Calculated properties

[PBEsol, quasi-harmonic to first order, at constant pressure, with the electrons' part, if any] AlC2Zr3 MAX phase: heat capacity at constant pressure at 300 K by PBEsol = 123.0 J/(mol K)
[PBEsol, quasi-harmonic to first order, at constant pressure] rock-salt yttrium monosulfide (YS) (Fm-3m): heat capacity at constant pressure at 300 K by PBEsol = 47.2 J/(mol K)
[PBEsol, quasi-harmonic to first order, at constant pressure] LaRuSi3 (I4mm): heat capacity at constant pressure at 300 K by PBEsol = 114.5 J/(mol K)
[PBEsol, quasi-harmonic to first order, at constant pressure, with the electrons' part, if any] La2Sb3Sr2 (I2_13): heat capacity at constant pressure at 300 K by PBEsol = 178.5 J/(mol K)
[PBEsol, quasi-harmonic to first order, at constant pressure, with the electrons' part, if any] Al3C4HfSc (P6_3mc): heat capacity at constant pressure at 300 K by PBEsol = 162.9 J/(mol K)
[PBEsol, quasi-harmonic to first order, at constant pressure] HoRu2P2 (I4/mmm): heat capacity at constant pressure at 300 K by PBEsol = 113.5 J/(mol K)
[PBEsol, quasi-harmonic to first order, at constant pressure] NaDyPb2 (P4/mmm): heat capacity at constant pressure at 300 K by PBEsol = 101.6 J/(mol K)
[PBEsol, quasi-harmonic to first order, at constant pressure, with the electrons' part, if any] Co4Sc3Si8Zr5 (Pm): heat capacity at constant pressure at 300 K by PBEsol = 456 J/(mol K)